DFT results

## ordered IrGe₀.₅Si₀.₅ (P2₁/c)
r2SCAN results
unit cell volume (16 atoms): 237.1 Å³

## Sr2AgAuAs2 (P-6m2)
r2SCAN+rVV10 results
unit cell volume: 146.3 Å³
number of formula units Z: 1
volume per atom: 24.38 Å³

## AcPdBi₂ (P4/nmm)
r2SCAN results
unit cell volume (Z = 2): 236.6 Å³

## GeWO₄ (P2₁3)
r2SCAN results
unit cell volume (Z = 4): 387.1 Å³
volume per atom: 16.13 Å³

## Ga₃NAs₂ (I-4m2)
PBE results
unit cell volume: 229.9 Å³
number of atoms in the cell: 12

## ZrTiN₂ (P4/mmm)
r2SCAN results
unit cell volume: 43.68 Å³
number of formula units Z: 1

## LiVS2 (P-3m1)
PBE results
remark: doubtful
unit cell volume: 60.17 Å³
number of atoms in the cell: 4

## Sc₂Nb₂Fe₂SiGe₃ (Cm)
PBEsol results
unit cell volume: 310.3 Å³
number of formula units Z: 2